Calculated properties

At the DFT-PBE level, tetragonal Li3YNiSi2 (P4/nmm) shows a unit cell volume of 240.0 Å³, a number of atoms in the cell of 14 and a volume per atom of 17.14 Å³.
According to DFT-PBEsol, tetragonal Sc4Co (I4/m) has a unit cell volume (10 atoms) of 200.4 Å³.
At the DFT (LDA) level, YPt2Cu (P4/mmm) shows a unit cell volume of 63.21 Å³ and a number of formula units Z of 1.
At the MACE-MPA-0 (machine-learned potential) level, cubic BaFeO3 (Pm-3m) shows a unit cell volume (Z = 1) of 65.38 Å³.
According to DFT-PBE, B-Ta2O5 (C2/c) has a unit cell volume (28 atoms) of 347.4 Å³.
At the DFT-PBEsol level, half-Heusler ScNiSb (F-43m) shows a unit cell volume of 219.9 Å³ and a number of atoms in the cell of 12.
At the PET-OMAD-S (machine-learned potential) level, tetragonal K2SCl4Br2 (I4/m) shows a unit cell volume (18 atoms) of 476.6 Å³.
According to DFT-r2SCAN, ScRu3Al2 (Cmmm) has a unit cell volume (12 atoms) of 171.7 Å³.
At the DFT-r2SCAN level, NaSr3Ta2O9 (P-3m1) shows a unit cell volume (Z = 1) of 204.9 Å³ and a volume per atom of 13.66 Å³.
According to GFN1-xTB (tight binding), orthorhombic HfTiZr2S8 (C222) has a unit cell volume (24 atoms) of 555.9 Å³ and a volume per atom of 23.16 Å³.
At the DFT-r2SCAN level, triclinic Na4WSe4S (P-1) shows a unit cell volume of 566.8 Å³ and a number of formula units Z of 2.
According to DFT-r2SCAN, rhombohedral Sc8Sb3PTe4 (R-3m) has a unit cell volume (hexagonal axes, Z = 3) of 1186 Å³.
At the DFT-r2SCAN level, hexagonal Sc2ZnB6 (P6/mmm) shows a unit cell volume (Z = 1) of 87.12 Å³ and a volume per atom of 9.680 Å³.
According to DFT-r2SCAN, orthorhombic CsPO3 (Pnma) has a unit cell volume (Z = 4) of 396.4 Å³.
At the DFT-PBEsol level, triclinic CuCoCl3I (P1) shows a unit cell volume of 162.2 Å³ and a number of atoms in the cell of 6.
At the r2SCAN+rVV10 level, LiIn4As3 (R-3m) shows a unit cell volume (hexagonal axes, Z = 3) of 630.2 Å³.